| Formula | Space group | System | Functional | Strain along the (0001) plane normal [%] |
|---|---|---|---|---|
| NaLaNiCuAs2 | P-6m2 | +1.6% biaxial strain in the (0001) plane | DFT-r2SCAN | -1.366 |